Simulation summary

r²SCAN+rVV10 gives Mg2Cd5Sb2Te4 in No. 15 a unit cell volume of 1687 Å³, a number of atoms in the cell of 52 and a volume per atom of 32.44 Å³. EAM (force field) predicts that the Pd-Cu-Ag compound PdCu5Ag3 in No. 44 has a unit cell volume of 256.7 Å³, a number of formula units Z of 2 and a volume per atom of 14.26 Å³. PBEsol predicts that CeSnS4 in P4/mmm has a unit cell volume (6 atoms) of 133.7 Å³. PBEsol gives Ta4CN in No. 147 a unit cell volume (Z = 3) of 240.2 Å³. PBEsol predicts that HfTiV2O8 in P1 has a unit cell volume of 127.3 Å³, a number of formula units Z of 1 and a volume per atom of 10.61 Å³. r²SCAN predicts that the Sr-Hf-Pt compound SrHf2Pt2 in No. 139 has a unit cell volume of 233.8 Å³ and a number of formula units Z of 2. r²SCAN predicts that Sc4GeBiTe2 in No. 10 has a unit cell volume of 199.3 Å³ and a number of atoms in the cell of 8. r²SCAN+rVV10 gives GeAs2Te4 in No. 166 a unit cell volume (hexagonal axes, Z = 3) of 577.3 Å³. PET-OMAD-S (machine-learned potential) predicts that nickel selenide (NiSe) in No. 131 has a unit cell volume of 71.47 Å³ and a number of formula units Z of 2. r²SCAN gives Sr3In8Al3 in Immm a unit cell volume (Z = 2) of 736.1 Å³ and a volume per atom of 26.29 Å³. r²SCAN0 gives lithium calcium beryllium fluoride (Li2CaBeF6) in No. 22 a unit cell volume of 446.4 Å³ and a number of formula units Z of 4. HISS gives the La-Pt-In compound LaPtIn3 in No. 107 a unit cell volume (10 atoms) of 246.9 Å³. r²SCAN predicts that LaBe2C2 in P4/mbm has a unit cell volume of 131.4 Å³ and a number of formula units Z of 2. r²SCAN predicts that beryllium aluminum carbide (Be15AlC8) in No. 216 has a unit cell volume of 677.8 Å³ and a number of atoms in the cell of 96. r²SCAN predicts that CrB-type CaSi in Cmcm has a unit cell volume (8 atoms) of 190.1 Å³. r²SCAN predicts that ordered InZr0.5Ti0.5 in No. 99 has a unit cell volume of 86.67 Å³ and a number of atoms in the cell of 4.